Computed values

r2SCAN gives ordered ScGa2.5Al0.5 (Pbam, orthorhombic) a formation energy relative to the convex hull of 0.0 meV per atom, a cohesive energy per atom of 3.74 eV atom⁻¹, a N(EF) of 0.40 per eV per atom, a bare linear specific-heat coefficient γb of 3.76 mJ/(mol K²) and a crystal density of 5.73 g cm⁻³.
r2SCAN predicts that HfIrPt (Cmcm) has a formation energy relative to the convex hull of 98 meV per atom, a cohesive energy per atom of 7.34 eV atom⁻¹, a N(EF) of 0.42 per eV per atom, a bare linear specific-heat coefficient γb of 2.94 mJ/(mol K²), a crystal density of 18.64 g cm⁻³ and a heat of formation with spin-orbit effects included of -0.942 eV atom⁻¹.
r²SCAN+U predicts that Nb1 Ni1 O6 Sr2 (I4/m, tetragonal) has a formation energy relative to the convex hull of 8 meV per atom, a N(EF) of 0.09 per eV per atom, a bare linear specific-heat coefficient γb of 2.2 mJ/(mol K²) and a crystal density of 5.82 g cm⁻³.
r2SCAN predicts that Cu1 Ga1 Sn1 (F-43m, cubic) has a softest optical mode frequency at q = 0 (negative if unstable) of 127.2 cm⁻¹, a coefficient of linear expansion at 300 K averaged over the three principal axes of 18.75 ppm/K, a Grüneisen γ(300 K) of 2.059, a constant-pressure heat capacity at 300 K of 75.66 J/(mol K) and a S at 298.15 K of 122.25 J/(mol K).
r2SCAN gives C3 Nb2 Sc2 (C2/m, monoclinic) a formation energy relative to the convex hull of 3 meV per atom, a cohesive energy per atom of 7.00 eV atom⁻¹, a N(EF) of 0.33 per eV per atom, a bare linear specific-heat coefficient γb of 5.39 mJ/(mol K²) and a crystal density of 5.49 g cm⁻³.
r2SCAN predicts that FeSi-type PdGa has a heat capacity at constant volume (50 K) of 17.0 J/(mol K), a heat capacity at constant volume (100 K) of 35.2 J/(mol K), a heat capacity at constant volume (200 K) of 45.4 J/(mol K), a heat capacity at constant volume (298 K) of 47.8 J/(mol K), a heat capacity at constant volume (600 K) of 49.4 J/(mol K) and a heat capacity at constant volume (1000 K) of 49.6 J/(mol K).
PBEsol+DMFT gives the (110) surface of VTiSi4 (F222) (4.0 Å film) a γ of 9.078 mJ/(mol K²).
r2SCAN gives MgZrCo2 (P4/mmm) a formation energy relative to the convex hull of 74 meV per atom, a cohesive energy per atom of 4.33 eV atom⁻¹, a N(EF) of 0.29 per eV per atom, a bare linear specific-heat coefficient γb of 2.76 mJ/(mol K²) and a crystal density of 6.25 g cm⁻³.
PBEsol+DMFT gives Fe1 Ir1 La1 Si2 (F222, orthorhombic) (ordered, space group F222) a γ of 5.870 mJ/(mol K²).
PBEsol+DMFT gives Mo1 O2 (Pa-3, cubic) (at the lattice parameters of RuO2) a γ of 36.99 mJ/(mol K²).
r2SCAN gives PdCuZnGa (F-43m) a formation energy relative to the convex hull of 47 meV per atom, a cohesive energy per atom of 3.41 eV atom⁻¹, a N(EF) of 0.27 per eV per atom, a bare linear specific-heat coefficient γb of 2.52 mJ/(mol K²) and a crystal density of 9.34 g cm⁻³.
PBEsol+DMFT predicts that LaCoP (I41md) has a γ of 11.652 mJ/(mol K²).
r2SCAN gives Eu3 Ge5 (Cmcm, orthorhombic) a formation energy relative to the convex hull of 0.0 meV per atom, a cohesive energy per atom of 3.91 eV atom⁻¹, a N(EF) of 0.53 per eV per atom, a bare linear specific-heat coefficient γb of 10.00 mJ/(mol K²) and a crystal density of 7.30 g cm⁻³.
PBEsol+DMFT predicts that a (100)-oriented slab of Cr5 Mn1 (film thickness ~13 Å, {100}-oriented with respect to the parent cubic axes, Ti in place of the outermost Cr) has a γ of 21.966 mJ/(mol K²).
r2SCAN gives In1 Mg1 Sn1 Y1 (Pmmm, orthorhombic) a formation energy relative to the convex hull of 35 meV per atom, a cohesive energy per atom of 3.39 eV atom⁻¹, a N(EF) of 0.43 per eV per atom, a bare linear specific-heat coefficient γb of 4.04 mJ/(mol K²), a crystal density of 5.94 g cm⁻³ and a heat of formation with spin-orbit effects included of -0.522 eV atom⁻¹.
r2SCAN predicts that Pd3PtZn6 (P21/m) has a formation energy relative to the convex hull of 48 meV per atom, a cohesive energy per atom of 3.17 eV atom⁻¹, a N(EF) of 0.29 per eV per atom, a bare linear specific-heat coefficient γb of 6.7 mJ/(mol K²), a crystal density of 10.7 g cm⁻³ and a heat of formation with spin-orbit effects included of -0.478 eV atom⁻¹.